Formula, Space group, Functional, Result
Ba8RhPd2Pt, Cmmm, DFT (r2SCAN), interband ε2 (0.5 eV) 23; interband ε2 (0.75 eV) 24; interband ε2 (1 eV) 21; interband ε2 (1.25 eV) 20; interband ε2 (1.5 eV) 18; interband ε2 (2 eV) 8.0
C₈H₂N₁₀O₉, No. 43, r²SCAN + spin-orbit coupling, r2SCAN gap with the coupling 2.90 eV
Fe₃Co intermetallic, No. 123, DFT (r2SCAN), nearest neighbours (Fe–Co) 2.46 Å; nearest neighbours (Fe–Fe) 2.46 Å
thallium chromium osmium oxide (TlCr₂OsO₈), No. 65, r²SCAN+U, formation energy -1.52 eV per atom